First-principles data

When B2 RuNb is calculated with PET-OMat-S (machine-learned potential), the volume of the conventional unit cell (2 atoms) is 32.12 Å³.